With r2SCAN, we obtain for B6U (Pm-3m) a unit cell volume of 68.39 Å³, a number of formula units Z of 1 and a volume per atom of 9.770 Å³. Calculations on AuO6Y3 (P-1) with r2SCAN yield a cell volume V (Z = 1) of 135.5 Å³ and a volume per atom of 13.55 Å³. Calculations on CuO6Sn2Zn (R3) with PBE yield a volume of the conventional unit cell (hexagonal axes) of 354.5 Å³ and a number of formula units Z of 3. Calculations on LuOI (P4/nmm) with PBE yield a unit-cell volume (6 atoms) of 155.7 Å³ and a volume per atom of 25.95 Å³. Calculations on GeO8Si3 (C2) with PBEsol yield a unit cell volume of 313.3 Å³ and a number of formula units Z of 2. Calculations on BePbN2 (P-6m2) with LDA yield a volume of the unit cell of 55.86 Å³ and a number of formula units Z of 1. With MS1, we obtain for Ba3Tl2O6 (I4/mmm) a conventional cell volume of 412.4 Å³ and a number of formula units Z of 2. Calculations on Sb (P63/mmc) with PBEsol yield a cell volume of 52.66 Å³ and a number of atoms in the cell of 2.